DFT results

Within OFR2, Au on the Pd site in rhombohedral Ni₃PdGeSi₃ (space group R3) (substituted fraction x = 1/4) (remark: doubtful: it includes the strain energy of another functional's geometry) is found to have a substitutional energy of 2.02 eV.
Within r2SCAN meta-GGA, Nb on the Ta site (site 1 of 2) in rhombohedral Ir₃Ta (space group R-3m) (substituted fraction x = 1/12) is found to have a substitutional energy of 0.25 eV.
Bi on the P site in orthorhombic Ag₃PSe₄ (space group Pmn2₁) (substituted fraction x = 1/4) was studied in PET-OMat-S (machine-learned potential), where its substitutional energy equals 0.57 eV.
Pb on the Hf site in cubic Zr₂Hf₆N (space group Fm-3m) (substituted fraction x = 1/24) was studied in DFT (PBEsol) (remark: doubtful), where its substitutional energy equals 0.62 eV.
Zn on the Pd site in tetragonal SnNi₂Pd (space group P4/mmm) (substituted fraction x = 1/8) was studied in HSE06 hybrid DFT (remark: doubtful: it includes the strain energy of another functional's geometry), where its substitutional energy equals 0.21 eV.
Within DFT-LDA, Pb on the Al site in orthorhombic AlGa₅Sb₆ (space group Pmm2) (substituted fraction x = 1/4) (remark: doubtful: it includes the strain energy of another functional's geometry) is found to have a substitutional energy of 1.10 eV.
As substituting for S (site 1 of 5) in Pb4Sn2S5Se (space group Pm) (1 in 20) was studied in MACE-MPA-0 (machine-learned potential) (remark: doubtful: it includes the strain energy of another functional's geometry), where its substitutional energy equals 1.22 eV.
Within HSE06 hybrid DFT, Ca substituting for Mg (next to 4 Pt and 4 Rh) in Mg3RhPt2 (space group P-3m1) (1 in 24) is found to have a substitutional energy of 1.08 eV.
Within optB88-vdW, Sn on the Mg site in tetragonal Rh₃WMg₂ (space group P4/mmm) (substituted fraction x = 1/8) (remark: doubtful: it includes the strain energy of another functional's geometry) is found to have a substitutional energy of 0.09 eV.
Within MACE-MPA-0 (machine-learned potential), O substituting for N (site 4 of 4) in ZrTi2N3 (space group P-3m1) (1 in 24) is found to have a substitutional energy of -1.63 eV.
Within r2SCAN meta-GGA, P substituting for O in MoOCl3 (space group C2) (1 in 6) (remark: doubtful: it includes the strain energy of another functional's geometry) is found to have a substitutional energy of 4.27 eV.
Within HSE06 hybrid DFT, Cd on the Hg site (next to 4 Te) in rhombohedral ordered HgSe₀.₅Te₀.₅ (space group R3m) (substituted fraction x = 1/16) (remark: doubtful: it includes the strain energy of another functional's geometry) is found to have a substitutional energy of -0.61 eV.
Within DFT (PBEsol), Ca on the Na site (site 2 of 2) in rhombohedral Sn₂Na₃F₆Cl (space group R-3c) (substituted fraction x = 1/6) is found to have a substitutional energy of -1.32 eV.
Within rVV10, Ce substituting for W in 2H-WSe2 (space group P63/mmc) (1 in 8) is found to have a substitutional energy of -0.04 eV.
Within r2SCAN meta-GGA, Ba on the Mg site in orthorhombic magnesium selenate (MgSeO₄) (space group Pnma) (substituted fraction x = 1/8) (remark: doubtful: the cell isn't fully relaxed) is found to have a substitutional energy of 0.34 eV.
Si on the Sb site in rhombohedral SnSb₃ (space group R-3m) (substituted fraction x = 1/24) was studied in DFT (PBEsol), where its substitutional energy equals 0.66 eV.